With GGA-PBEsol, we obtain for PtCu2Al in R3m a conventional cell volume (hexagonal axes, Z = 6) of 309.7 Å³ and a volume per atom of 12.90 Å³. With r²SCAN, we obtain for AcOH in R-3m a unit cell volume (hexagonal axes, Z = 6) of 319.0 Å³ and a volume per atom of 17.72 Å³. Calculations on In2Al2NAs3 in Pm with LDA yield a unit cell volume (Z = 1) of 165.1 Å³. Calculations on SbBSe in R-3m with r2SCAN+rVV10 yield a volume of the conventional unit cell (hexagonal axes) of 343.0 Å³ and a number of formula units Z of 6. With r²SCAN, we obtain for TaNi5Pb2 in I4/mmm a conventional cell volume (Z = 2) of 270.6 Å³ and a volume per atom of 16.91 Å³. Calculations on V5ReRu4 in P4/mmm with MACE-MPA-0 (machine-learned potential) yield a unit cell volume (Z = 1) of 137.0 Å³ and a volume per atom of 13.70 Å³. With LDA, we obtain for CuAgAl2Te4 in I-4 a volume of the conventional unit cell of 438.2 Å³, a number of formula units Z of 2 and a volume per atom of 27.39 Å³. Calculations on TiNb4 in C2/m with optB88-vdW yield a cell volume V (10 atoms) of 179.2 Å³. Calculations on Na2HOBr in P21/m with SevenNet-l3i5 (machine-learned potential) yield a unit-cell volume (10 atoms) of 175.0 Å³ and a volume per atom of 17.50 Å³. Calculations on Ti5Ga2C3 in R-3m with r²SCAN yield a unit-cell volume (hexagonal axes) of 388.2 Å³ and a number of atoms in the cell of 30. Calculations on rock-salt YAs in Fm-3m with CHGNet 0.3.0 (machine-learned potential) yield a cell volume V of 198.0 Å³ and a number of atoms in the cell of 8. With r²SCAN, we obtain for Os3RhSi4 in Im-3m a unit cell volume (16 atoms) of 203.7 Å³. Calculations on Pb2Cd2S3Te in Pm with r2SCAN+SOC yield a cell volume V of 242.0 Å³ and a number of formula units Z of 1. With r²SCAN, we obtain for rosiaite (PbSb2O6) a unit cell volume (Z = 1) of 132.4 Å³ and a volume per atom of 14.71 Å³. With GGA-PBEsol, we obtain for SrPd in Cmcm a volume of the unit cell of 209.0 Å³ and a number of atoms in the cell of 8. With GGA-PBEsol, we obtain for PdAu2Sn4 in C2/m a volume of the conventional unit cell of 315.7 Å³ and a number of formula units Z of 2.